LuNi₄Cd in No. 216 by r2SCAN meta-GGA -> phonon energy below which half of the resistivity at 77 K lies 18 meV